PbSi$_{26}$C$_{27}$ (#216) | r2SCANh | total magnetic moment 0.00 μB/formula unit